With r2SCAN with HSE06's shift, we obtain for non-crystalline Ge35Te29Se36 (remark: a learned potential made the glass) a refractive index (1550 nm) of 3.331.
Calculations on non-crystalline Ge14As6Sb10Te70 with r2SCAN with HSE06's shift (remark: a learned potential made the glass) yield a refractive index (1550 nm) of 4.606.
With r2SCAN with HSE06's shift, we obtain for non-crystalline Ge37Te25S38 (remark: a learned potential made the glass) a refractive index (1550 nm) of 3.076.
Calculations on amorphous Ge47S53 with r2SCAN with HSE06's shift (remark: a learned potential made the glass) yield a refractive index (1550 nm) of 2.939.
Calculations on non-crystalline Ge29Sb12Se37S22 with r2SCAN with HSE06's shift (remark: a learned potential made the glass) yield a refractive index (1550 nm) of 2.863.
Calculations on amorphous Sb6Se94 with r2SCAN with HSE06's shift (remark: a learned potential made the glass) yield a refractive index (1550 nm) of 2.810.
With r2SCAN with HSE06's shift, we obtain for amorphous Ge29Sb27Te24Se20 (remark: a learned potential made the glass) a refractive index (1550 nm) of 4.633.
With r2SCAN with HSE06's shift, we obtain for non-crystalline Ge36Sb34Te30 (remark: a learned potential made the glass) a refractive index (1550 nm) of 5.350.
Calculations on amorphous Sb37Ge23Te40 with r2SCAN with HSE06's shift (remark: a learned potential made the glass) yield a refractive index (1550 nm) of 5.384.
With r2SCAN with HSE06's shift, we obtain for non-crystalline Sb58Te42 (remark: a learned potential made the glass) a refractive index (1550 nm) of 5.637.
Calculations on non-crystalline Ga20Sb21Te10Se49 with r2SCAN with HSE06's shift (remark: a learned potential made the glass) yield a refractive index (1550 nm) of 3.097.
With r2SCAN with HSE06's shift, we obtain for amorphous Ge29Sb28S43 (remark: a learned potential made the glass) a refractive index (1550 nm) of 3.885.
With r2SCAN with HSE06's shift, we obtain for non-crystalline In12Ge8Te80 (remark: a learned potential made the glass) a refractive index (1550 nm) of 4.601.
Calculations on non-crystalline Ge16Sb22Te62 with r2SCAN with HSE06's shift (remark: a learned potential made the glass) yield a refractive index (1550 nm) of 5.209.
Calculations on amorphous Sn6Se94 with r2SCAN with HSE06's shift (remark: a learned potential made the glass) yield a refractive index (1550 nm) of 2.643.